Computed values

r²SCAN run on orthorhombic Ba4Sc6O13 (Iba2) finished: conventional cell volume = 1370 Å³, number of formula units Z = 4